DFT results

With r2SCAN meta-GGA, we obtain for In2Mg [Cmmm, orthorhombic] a unit-cell volume (12 atoms) of 285.4 Å³ and a volume per atom of 23.79 Å³.

Calculations on IrYNaO4 [Amm2, orthorhombic] with r2SCAN meta-GGA yield a unit-cell volume of 487.2 Å³ and a number of formula units Z of 6.

Calculations on SrSc2O4 [Pnma] with rigid-ion Morse (force field) yield a cell volume of 351.2 Å³ and a number of formula units Z of 4.

Calculations on PdSnS [P213] with GGA-PBEsol yield a volume of the unit cell of 227.9 Å³ and a number of formula units Z of 4.

Calculations on ScCuTe2 [Cc, monoclinic] with HSE06 hybrid DFT yield a volume of the conventional unit cell of 425.3 Å³ and a number of atoms in the cell of 16.

With PET-OMat-S (machine-learned potential), we obtain for Sn2MoHfS8 [C2/m, monoclinic] a conventional cell volume (24 atoms) of 569.7 Å³ and a volume per atom of 23.74 Å³.

Calculations on CuAgF3 [C2/c, monoclinic] with r2SCAN meta-GGA yield a unit cell volume of 247.4 Å³ and a number of atoms in the cell of 20.

With r2SCAN+U, we obtain for ScMnCdHoO6 [P21, monoclinic] a unit cell volume of 223.4 Å³ and a number of atoms in the cell of 20.

With r2SCAN+U, we obtain for MnSr2O4 [I4/mmm, tetragonal] a conventional cell volume (Z = 2) of 179.3 Å³.

With r2SCAN meta-GGA, we obtain for Li3B7O12 [P-1] a conventional cell volume (44 atoms) of 412.3 Å³ and a volume per atom of 9.370 Å³.

With r2SCAN+rVV10, we obtain for C10H8ClMnN3O2 [P-1, triclinic] a unit cell volume (50 atoms) of 525.0 Å³.

With GGA-PBE, we obtain for boron monophosphide [P63/mmc, hexagonal] a conventional cell volume (4 atoms) of 41.38 Å³.

Calculations on HgMg3S2Se2 [Pmm2] with PET-MAD-S 1.6+D3(BJ) (machine-learned potential) yield a cell volume of 199.2 Å³, a number of atoms in the cell of 8 and a volume per atom of 24.89 Å³.

With MACE-MPA-0 (machine-learned potential), we obtain for Zn2SeS [R3m, rhombohedral] a volume of the unit cell (hexagonal axes) of 219.6 Å³, a number of formula units Z of 3 and a volume per atom of 18.30 Å³.

Calculations on BiSr2 [I4/mmm, tetragonal] with r2SCAN+rVV10 yield a unit-cell volume (Z = 4) of 464.8 Å³.

With GGA-PBE, we obtain for Pt6InBi [P4/mmm] a cell volume V (Z = 1) of 138.4 Å³.

With SevenNet-l3i5 (machine-learned potential), we obtain for CuZrSc4 [P4/mmm, tetragonal] a unit-cell volume of 132.3 Å³ and a number of formula units Z of 1.

Calculations on HfCoS3 [P21/m, monoclinic] with r2SCAN+rVV10 yield a unit cell volume of 1656 Å³ and a number of formula units Z of 16.

Calculations on MoNbTi2S8 [C2/m, monoclinic] with CHGNet 0.3.0 (machine-learned potential) yield a volume of the unit cell of 461.4 Å³ and a number of atoms in the cell of 24.

Calculations on CuC2N2S2 [P-1, triclinic] with PBE+D3(BJ) (remark: not the ground state) yield a cell volume (Z = 1) of 118.7 Å³.

Calculations on HgCd4O5 [I4/m, tetragonal] with r2SCAN meta-GGA yield a volume of the conventional unit cell of 266.0 Å³, a number of formula units Z of 2 and a volume per atom of 13.30 Å³.

Calculations on Ce2Ba3O6 [C2/m, monoclinic] with r2SCAN+U yield a unit-cell volume of 446.8 Å³ and a number of atoms in the cell of 22.

With HSE06 hybrid DFT, we obtain for beryllium silicon nitride [Pca21, orthorhombic] a cell volume of 264.6 Å³ and a number of atoms in the cell of 32.

With DFT-LDA, we obtain for hcp aluminium [P63/mmc, hexagonal] a cell volume of 31.97 Å³ and a number of atoms in the cell of 2.